First-principles data

Formula	Space group	Functional	Unit cell volume [Å³]	Number of formula units Z	Volume per atom [Å³]
Al5P2Sb3	Imm2	DFT (PBEsol)	507.6	2	25.38
CsNaGeF₆	P312	PET-MAD-S 1.6 (machine-learned potential)	169.5	1	18.83